DFT results

1. AsGaIn4P4 (100) (Imm2), thickness t = 6.2 Å: HSE06 computed bandgap 0.95 eV